When Li2PaCoH8 (P2/m, monoclinic) is calculated with r2SCAN meta-GGA, the unit cell volume (12 atoms) is 95.76 Å³ and the volume per atom is 7.980 Å³.